[r²SCAN+rVV10] antiperovskite La3AlN [Pm-3m]: interband imaginary permittivity ε″ at 0.5 eV = 3.2, interband imaginary permittivity ε″ at 0.75 eV = 16, interband imaginary permittivity ε″ at 1 eV = 22, interband imaginary permittivity ε″ at 1.25 eV = 24, interband imaginary permittivity ε″ at 1.5 eV = 40, interband imaginary permittivity ε″ at 2 eV = 16
[DFT-r2SCAN] FeIr2Cu [R-3m]: net spin moment = 0.00 μB/atom
[DFT-r2SCAN] half-Heusler YNiBi, (1 1 1) surface, outermost layer Bi, subsurface Ni and, on the other side, outermost layer Y, subsurface Ni: average surface energy = 1.47 J/m^2, tensile surface stress averaged over both faces and all in-plane directions = 1.4 N/m
[PBEsol, with faces that a learned potential relaxed and DFT didn't] zirconium orthosilicate [Ia-3d]: nanoparticle formation energy ΔEf at a size of 5 nm, using slab models relaxed only with a machine-learned interatomic potential = -2.857 eV per atom
[DFT-HSE06] Rb2ScF5 [C2/m]: calculated band gap Eg = 9.21 eV
[DFT-r2SCAN] EuPt4B [P6/mmm]: density of electronic states at εF = 0.98 per eV per atom
[DFT-r2SCAN] Pd2Ag [C2/m]: interband imaginary permittivity ε″ at 3 eV = 11, interband imaginary permittivity ε″ at 5 eV = 5.1
[DFT-r2SCAN] RbAg(NO3)2 [P2_1/c]: Vzz(Rb) = 2.72 ×10²¹ V/m², ηQ(Rb) = 0.50, Rb quadrupolar coupling constant CQ (absolute value) = 8.79 MHz, max. NQR freq. (Rb) = 4.57 MHz, Vzz(Ag) = -5.92 ×10²¹ V/m², ηQ(Ag) = 0.94
[r²SCAN shifted to the HSE06 gap] Ge7Si9 [P1]: n∞ = 3.49, high-frequency dielectric constant ε∞ = 12.2, real part of the complex refractive index at 589 nm = 4.09, zero-frequency electronic birefringence Δn(0) = 0.004, double refraction for 589 nm light = 0.030, direct-transition absorption onset at α = 1 × 10⁴ cm⁻¹ = 2.32 eV
[DFT-HSE06] Co3F8·2H2O [P-1]: calculated minimum direct band gap = 1.91 eV
[DFT-r2SCAN] MgHfNi2 [Fm-3m]: interband imaginary permittivity ε″ at 3 eV = 14, interband imaginary permittivity ε″ at 5 eV = 10
[DFT-r2SCAN] YRh3 [R-3m]: real permittivity ε′ at 633 nm = -12, ε″(633 nm) = 27
[r²SCAN with HSE06 band edges] Ca6SnO8 [Fm-3m], N atom occupying an O lattice site, Wyck. 24e, frac. coords [0.22, 0, 0]: FWHM at 300 K of the luminescence from hole capture by a centre of charge -1 = 0.61 eV
[DFT-r2SCAN] LiRhAl2 [Cmcm], (2 2 1) surface: E_vac − EF = 3.84 eV
[r²SCAN+rVV10] K4Np3HfS8 [R-3m]: net spin moment = 0.00 μB/atom
[DFT-HSE06] Ca3SeC3 [P-6m2]: volume per atom = 19.1 Å3/atom
[r²SCAN with HSE06 band edges] Zn3Mo2O9 [P2_1/m], Zn self-interstitial (remark: further charges may be stable): N_unpaired (q = +2) = 0.00, N_unpaired (q = +1) = 1, N_unpaired (q = 0) = 0.00
[r²SCAN+rVV10] Pm-3m Ti3InN(110)/P6_3/mmc MoS2(0001) interface: shortest interatomic distance across the interface = 2.32 Å, interface dipole (ID) = -1.50 eV
[DFT-HSE06] CsRb3C4N4 [Fmm2]: enthalpy of formation = -0.29 eV per atom
[DFT-r2SCAN] MgW4Ir5 [P4/mmm]: volume-normalised absorption cross-section of a small spherical particle in water over 400–700 nm = 9.5 μm²/μm³, volume-normalised absorption cross-section of a small spherical particle in water over 700–1350 nm = 4.6 μm²/μm³
[DFT-r2SCAN] orthorhombic BaNi2P4: unscreened plasma frequency = 3.46 eV, root-mean-square Fermi velocity = 5.45 ×10⁵ m/s, product of resistivity and mean free path = 23.2 ×10⁻¹⁶ Ω m², lowest free-carrier plasma energy = 3.07 eV, largest principal plasma frequency = 4.06 eV, ρλ along the most favorable axis = 17.0 ×10⁻¹⁶ Ω m²
[r²SCAN+U+rVV10] SrAg2MnCl6 [R-3]: ΔE_hull = 50 meV/atom, volumetric mass density = 3.71 g/cm³
[DFT-r2SCAN] Ca2Rh3Sb [R-3m]: N_3d(EF) of Ca in states/(eV·Ca atom) = 0.14, N_4d(EF) of Rh in states/(eV·Rh atom) = 0.67, N_5s(EF) of Sb in states/(eV·Sb atom) = 0.022, N_5p(EF) of Sb in states/(eV·Sb atom) = 0.35
[r²SCAN with spin–orbit coupling] BaAgAuGeSe4 [C2] (remark: The undoped crystal's own electrons and holes change the coefficient by 10 μV/K or more up to 10¹⁸ per cm³ at 600 K and up to 10¹⁹ at 900 K, and the second set's often at heavier doping and lower temperature too. Those values hang on the gap, and on giving electrons and holes the same relaxation time. r2SCAN usually makes a gap too narrow. HSE06 gives these bands a gap of 0.81 eV): electrical conductivity per relaxation time σ/τ of the undoped material at 300 K = 0.00063 ×10¹⁸ per Ω m s, electrical conductivity per relaxation time σ/τ of the undoped material at 600 K = 0.073 ×10¹⁸ per Ω m s, electrical conductivity per relaxation time σ/τ of the undoped material at 900 K = 0.46 ×10¹⁸ per Ω m s